- Hg in 800 nm of Ga21In15N36, doped to 4e17 cm⁻³: HSE06 multiphonon and radiative capture in SRH statistics log10 of the SRH lifetime -6.02 s
- Ca center in a 700 nm layer of Ga14In22N36 doped at 2.5·10¹⁷ cm⁻³: HSE06 multiphonon and radiative capture in SRH statistics log10 of the SRH lifetime -9.31 s